Ge1 O6 Pt2 in C2/m, no. 12 by r²SCAN+rVV10 => frequency of the highest phonon mode 674 cm^-1, maximum ωLO(Γ) 674 cm^-1, phonon band centre 428 cm^-1, Debye temperature from the mean phonon frequency 821 K, largest frequency gap in the phonon band structure 38 cm^-1, energy of zero-point lattice vibrations 79.6 meV atom⁻¹